{"formula": "C₁₀H₁₀N₁₂NiO₂", "sg": "P2₁/c, monoclinic", "xc": "r²SCAN+rVV10", "calculated direct band gap [eV]": 2.25}
{"formula": "Ba2AlSi", "sg": "Amm2", "xc": "r2SCAN", "C44 [GPa]": 18.1, "C55 [GPa]": 10.9, "C66 [GPa]": 30.6}
{"formula": "Co₂RhGa₄", "sg": "I4/mmm, tetragonal", "xc": "r2SCAN", "resistivity–mean free path product along the worst axis [×10⁻¹⁶ Ω m²]": 18.3}
{"formula": "Sb₃Te₄", "sg": "R3̄m, rhombohedral", "case": "at 4.5 GPa", "xc": "rev-vdW-DF2", "electronic density of states near the Fermi level (within about 0.2 eV) [states/eV per atom]": 0.472}
{"formula": "LaScO₃", "sg": "R3̄, rhombohedral", "xc": "HSE06", "formation energy per atom [eV atom⁻¹]": -3.6}
{"formula": "La2Pt3CuZn4", "sg": "P-4m2", "xc": "r2SCAN", "Cu 3d orbital occupancy per atom": 9.8, "Cu 3d-band center vs. EF (occupied states) [eV]": -2.98, "Zn 3d orbital occupancy per atom": 10, "Zn 3d-band center vs. EF (occupied states) [eV]": -7.42}
{"formula": "Ba₇Ca₂Mn₃Cr₂O₂₀", "sg": "C2/m, monoclinic", "xc": "r²SCAN+U", "C11 [GPa]": 161, "C12 [GPa]": 61.6, "C13 [GPa]": 53.1, "C22 [GPa]": 160, "C23 [GPa]": 53.8, "C33 [GPa]": 204}
{"formula": "NiPd4Cu5", "sg": "P4/mmm", "xc": "r2SCAN", "imaginary dielectric function ε2 (interband only) at 3 eV": 10, "imaginary dielectric function ε2 (interband only) at 5 eV": 5.7}
{"formula": "NaLiAuF6", "sg": "P-31c", "xc": "SevenNet-l3i5 (machine-learned potential)", "mean atomic volume [Å³/atom]": 14}
{"formula": "I41/amd ScVO4(101) on P-4m2 AlGaAs2(112) [zincblende (110)]", "xc": "r²SCAN+rVV10", "ideal work of separation (W_sep) [J/m2]": 0.649, "d_min (film–substrate) [Å]": 1.83, "interface dipole potential [eV]": -0.932}
{"formula": "TiPd₂", "sg": "I4/mmm, tetragonal", "xc": "LDA", "calculated energy band gap [eV]": 0.0}
{"formula": "BaPd₂In₉", "sg": "P6/mmm, hexagonal", "xc": "r2SCAN", "C11 [GPa]": 71.0, "C12 [GPa]": 69.3, "C13 [GPa]": 33.1, "C33 [GPa]": 74.7, "C44 [GPa]": 10.2}